Calculations on Pb3BiV3O12 (lead bismuth vanadium oxide) [Cc, No. 9] with rev-vdW-DF2 yield a cell volume V (76 atoms) of 1262 Å³.
Calculations on K2NiF4-type Sr2HfO4 with PBE0 yield a unit cell volume of 213.2 Å³ and a number of atoms in the cell of 14.
Calculations on YScBN3 [Imm2, No. 44] with DFT (r2SCAN) yield a cell volume V (Z = 2) of 142.5 Å³.
Calculations on Sr2ZnO2I2 [C2/m] with DFT-PBEsol yield a unit cell volume (14 atoms) of 335.2 Å³.
With DFT (r2SCAN), we obtain for NiPtAg2 intermetallic [P4mm, No. 99] a unit cell volume (Z = 1) of 60.40 Å³ and a volume per atom of 15.10 Å³.
With MACE-MPA-0+D3(BJ) (machine-learned potential), we obtain for Ge2SnSiO8 [Pmmm, No. 47] a unit cell volume of 118.1 Å³, a number of formula units Z of 1 and a volume per atom of 9.845 Å³.
With hybrid DFT (HSE06), we obtain for Sc3PbO (scandium lead oxide) [Pm-3m, No. 221] a volume of the conventional unit cell (5 atoms) of 88.60 Å³.
With r2SCAN+rVV10, we obtain for YInSe2 [R-3m] a unit cell volume (hexagonal axes, 12 atoms) of 336.2 Å³.
With r2SCAN+U, we obtain for VP2O7 [Fdd2, No. 43] a unit-cell volume (80 atoms) of 1027 Å³.
With SCAN, we obtain for SrRuO3 (strontium ruthenium oxide) [I4/mcm, No. 140] a cell volume V (Z = 4) of 242.4 Å³ and a volume per atom of 12.12 Å³.
With MACE-MPA-0 (machine-learned potential), we obtain for BaSrTiSnO6 [Pmmm, No. 47] a cell volume V (10 atoms) of 134.2 Å³.
Calculations on LuAu3 intermetallic [I4/mmm, No. 139] with DFT (r2SCAN) yield a volume of the conventional unit cell of 152.5 Å³, a number of formula units Z of 2 and a volume per atom of 19.06 Å³.
Calculations on zinc-blende BP [F-43m, No. 216] with LAK yield a cell volume V of 94.64 Å³, a number of formula units Z of 4 and a volume per atom of 11.83 Å³.
With DFT (r2SCAN), we obtain for Sn2Ge2Se3Te [P4/mmm, No. 123] a cell volume V of 208.1 Å³ and a number of atoms in the cell of 8.
Calculations on Pd2Ag2Sn3 intermetallic [Amm2, No. 38] with PET-OMat-S (machine-learned potential) yield a cell volume V of 297.0 Å³ and a number of formula units Z of 2.
With r2SCAN+D4, we obtain for BaAuZn2Ga intermetallic [Fmm2, No. 42] a volume of the unit cell (20 atoms) of 438.6 Å³ and a volume per atom of 21.93 Å³.
With r2SCAN+rVV10, we obtain for RbSm(CO3)2 [C2/c, No. 15] a unit cell volume (Z = 4) of 552.0 Å³.
Calculations on LuCdAlC2 (lutetium cadmium aluminum carbide) [P-4m2, No. 115] with PET-OMAD-S (machine-learned potential) yield a unit cell volume (Z = 1) of 78.56 Å³.
With DFT (r2SCAN), we obtain for NbV3C4 (niobium vanadium carbide) [Pmmm, No. 47] a unit cell volume of 76.52 Å³ and a number of atoms in the cell of 8.
Calculations on Hf2TaNb5S12 [P1] with hybrid DFT (HSE06) yield a volume of the unit cell of 422.6 Å³ and a number of formula units Z of 1.
With r2SCAN+rVV10, we obtain for Tl3Co(NO2)6 [Fm-3, No. 202] a unit cell volume (Z = 4) of 1175 Å³.
Calculations on Mg2Au4GaSn intermetallic [R-3m, No. 166] with DFT (r2SCAN) yield a unit cell volume (hexagonal axes) of 438.5 Å³ and a number of formula units Z of 3.
Calculations on Hf5AlRh4 [P4/mmm] with DFT-PBEsol yield a cell volume of 170.5 Å³ and a number of atoms in the cell of 10.
With DFT (r2SCAN), we obtain for SrGa2Sb2 (strontium gallium antimonide) [R-3m, No. 166] a unit-cell volume (hexagonal axes, 15 atoms) of 443.0 Å³.